Computed values

ordered Cs0.75K0.25O2 (space group No. 5) by DFT-PBEsol -> density of states within about 0.4 eV of the Fermi level 1.253 states/eV per atom
Sc4SiSe2S (space group No. 65) by DFT-PBEsol -> density of states within about 0.4 eV of the Fermi level 0.393 states/eV per atom, energy relative to the I4/mmm order 13.63 meV/atom
FeAl (space group Pm-3m), Hg substituting for Al, 25% Hg by vdW-DF-cx+SOC (remark: doubtful: the result may owe much to the strain of another method's geometry) -> density of states within about 0.4 eV of the Fermi level 1.267 states/eV per atom, net spin moment of the cell 4.274 μB, largest spin moment on one atom 1.169 μB
Rh2PtIn (space group I4/mmm) by r2SCAN-L -> density of states within about 0.4 eV of the Fermi level 1.100 states/eV per atom
TiNi2Pt2 (space group No. 10), (1,1) superlattice by DFT (LDA) -> density of states within about 0.4 eV of the Fermi level 1.405 states/eV per atom, spin polarisation near the Fermi level -13.58 %, largest spin moment on one atom 0.398 μB
Ge2C (space group No. 4), neutral V_Ge (next to 2 C), cell size N_atoms = 24 by DFT-PBEsol -> density of states within about 0.4 eV of the Fermi level 0.213 states/eV per atom
MgHfPd2 (space group P63/mmc) by DFT-PBEsol -> density of states within about 0.4 eV of the Fermi level 0.591 states/eV per atom
La2Pd3AgP4 (space group C222), Pt substituting for Pd (4-fold site), 1 in 9 by DFT (r2SCAN) -> density of states within about 0.4 eV of the Fermi level 0.324 states/eV per atom
VRhIn (space group No. 129) by DFT (r2SCAN) (remark: doubtful) -> density of states within about 0.4 eV of the Fermi level 0.708 states/eV per atom
Hf3PTe3 (space group P21/m), neutral Te interstitial, 28-atom cell by HISS -> density of states within about 0.4 eV of the Fermi level 0.261 states/eV per atom
Nb3WFe2 (space group No. 123), non-spin-polarized by vdW-DF-cx -> density of states within about 0.4 eV of the Fermi level 1.085 states/eV per atom
Ta2VSnSe8 (space group P3m1) by rev-vdW-DF2 -> density of states within about 0.4 eV of the Fermi level 0.521 states/eV per atom, spin polarisation near the Fermi level 27.69 %, largest spin moment on one atom 1.229 μB
WBC (space group No. 13), (2,2) superlattice by DFT (r2SCAN) -> density of states within about 0.4 eV of the Fermi level 0.319 states/eV per atom
HfTi2PdNi3P4 (space group No. 6), under biaxial strain of -2% in the (001) plane by hybrid DFT (HSE06) -> density of states within about 0.4 eV of the Fermi level 0.168 states/eV per atom, energy relative to the unstrained cell 11.28 meV/atom, mean in-plane stress, positive in tension -6.600 GPa
Rh2PdAuNi4Ge4 (space group I4mm), +0.8% biaxial strain in the (001) plane by r2SCAN+SOC -> density of states within about 0.4 eV of the Fermi level 0.317 states/eV per atom, energy relative to the unstrained cell 1.357 meV/atom, mean in-plane stress, positive in tension 1.987 GPa
VMnAl2 (space group P4/mmm), neutral Mn-on-V antisite, 32-atom cell by DFT (r2SCAN) (remark: doubtful) -> density of states within about 0.4 eV of the Fermi level 0.512 states/eV per atom, spin polarisation near the Fermi level -22.68 %, net spin moment of the cell 27.76 μB, largest spin moment on one atom 3.293 μB
YAg5 (space group No. 216), neutral Ag_Y, cell size N_atoms = 24 by hybrid DFT (HSE06) -> density of states within about 0.4 eV of the Fermi level 0.382 states/eV per atom
Ba2MgAl7 (space group No. 115), neutral V_Al (site 1 of 5), cell size N_atoms = 30 by hybrid DFT (HSE06) -> density of states within about 0.4 eV of the Fermi level 0.330 states/eV per atom
HfCuZn (space group No. 157), In_Zn, substituted fraction x = 1/9 by hybrid DFT (HSE06) -> density of states within about 0.4 eV of the Fermi level 0.429 states/eV per atom
hexagonal zirconium monoxide, Sb_Zr (6-fold site), 11.1% Sb doping by DFT (r2SCAN) -> density of states within about 0.4 eV of the Fermi level 0.180 states/eV per atom
aluminum (space group No. 157) by HSE12s+SOC (remark: doubtful) -> density of states within about 0.4 eV of the Fermi level 0.406 states/eV per atom
PtPdTe3Se (space group Cm) by optB88-vdW -> density of states within about 0.4 eV of the Fermi level 0.445 states/eV per atom
ordered AlP0.5As0.5 (space group No. 166), neutral As_Al (next to 6 As), cell size N_atoms = 32 by PBEsol+D3(BJ) -> density of states within about 0.4 eV of the Fermi level 0.316 states/eV per atom
BaZnIn (space group C2/m), neutral In interstitial, 24-atom cell by optB88-vdW -> density of states within about 0.4 eV of the Fermi level 0.552 states/eV per atom
D022 niobium trialuminide (space group No. 139), Sn_Nb, substituted fraction x = 1/9 by OFR2 -> density of states within about 0.4 eV of the Fermi level 0.294 states/eV per atom
TaNiCo2Cu2 (space group Imm2) by TM -> density of states within about 0.4 eV of the Fermi level 0.836 states/eV per atom, spin polarisation near the Fermi level -27.18 %, largest spin moment on one atom 0.965 μB
WIr2Co (space group No. 139), moments aligned ↑↑↓↓ by DFT (r2SCAN) -> density of states within about 0.4 eV of the Fermi level 0.626 states/eV per atom, largest spin moment on one atom 1.791 μB
Nb4Co3Ni3Cu2 (space group No. 6) by hybrid DFT (HSE06) (remark: doubtful: this method may have relaxed the cell to another structure than the given one) -> density of states within about 0.4 eV of the Fermi level 0.785 states/eV per atom
Zr3Ti6CN2 (space group No. 12), under biaxial strain of +0.8% in the (001) plane by TM -> density of states within about 0.4 eV of the Fermi level 0.714 states/eV per atom, energy relative to the unstrained cell 1.576 meV/atom, mean in-plane stress, positive in tension 2.268 GPa
manganese tetraboride (space group No. 71), up-up-down magnetic order by WC -> density of states within about 0.4 eV of the Fermi level 0.174 states/eV per atom, spin polarisation near the Fermi level 0.91 %, largest spin moment on one atom 0.602 μB
TiCr2 (space group Fd-3m), Ca substituting for Ti, 1 in 8 by DFT-PBEsol -> density of states within about 0.4 eV of the Fermi level 0.880 states/eV per atom
ZrNb2WS8 (space group No. 156) by optPBE-vdW -> density of states within about 0.4 eV of the Fermi level 0.463 states/eV per atom